DFT results

hexagonal B6Hf4Mg (P-6m2)
functional: r2SCAN
volume of the conventional unit cell: 134.4 Å³
number of formula units Z: 1

orthorhombic As2BGa2Sb (Imm2)
functional: r2SCAN
unit cell volume: 253.2 Å³
number of atoms in the cell: 12